First-principles data

NbPd9Zn2 in P4/mmm; DFT-r2SCAN; plasma frequency 3.72 eV; rms Fermi velocity 3.44 ×10⁵ m/s; resistivity times mean free path 14.3 ×10⁻¹⁶ Ω m²; lowest plasma frequency 2.54 eV; highest plasma frequency 4.19 eV; resistivity times mean free path along best axis 12.2 ×10⁻¹⁶ Ω m²
Y3Ag2Ga in P4/mmm; DFT-r2SCAN; plasma frequency 3.50 eV; rms Fermi velocity 4.44 ×10⁵ m/s; resistivity times mean free path 19.1 ×10⁻¹⁶ Ω m²; lowest plasma frequency 3.06 eV; highest plasma frequency 3.70 eV; resistivity times mean free path along best axis 17.4 ×10⁻¹⁶ Ω m²